Computed values

According to HSE06, Pd2AgSn [P4/mmm] (on the lattice of Pd2CuSn) has a C$_{13}$ of 191.4 GPa, a C$_{33}$ of 253.1 GPa, a C$_{44}$ of 84.11 GPa, a Poisson's ratio (Voigt–Reuss–Hill average) of 0.373, a polycrystalline P-wave velocity of 4.928 km s⁻¹ and a transverse wave speed c$_T$ in a polycrystalline solid of 2.221 km s⁻¹. At the PBEsol level, Au2AgZn [P4/mmm] shows a C$_{13}$ of 140.8 GPa, a C$_{33}$ of 152.7 GPa, a C$_{44}$ of 59.97 GPa, an isotropically averaged Drude plasma energy of 8.552 eV, an ω$_p$ (basal plane) of 8.837 eV and an intraband plasma frequency ω$_p$ (E ∥ c) of 7.949 eV. At the HSE06 level, tetragonal ZrIr$_2$Pd [P4/mmm] shows a C$_{13}$ of 193.9 GPa, a C$_{33}$ of 399.3 GPa, a C$_{44}$ of 180.9 GPa, a Poisson's ratio (Voigt–Reuss–Hill average) of 0.262, a polycrystalline P-wave velocity of 5.407 km s⁻¹ and a transverse wave speed c$_T$ in a polycrystalline solid of 3.072 km s⁻¹. At the HSE06 level, rhombohedral Sc$_2$GaAl$_2$N$_5$ [R3m] shows a C$_{13}$ of 89.32 GPa, a C$_{33}$ of 557.9 GPa, a C$_{44}$ of 143.8 GPa, a Poisson's ratio (Voigt–Reuss–Hill average) of 0.227, a polycrystalline P-wave velocity of 9.702 km s⁻¹ and a transverse wave speed c$_T$ in a polycrystalline solid of 5.765 km s⁻¹.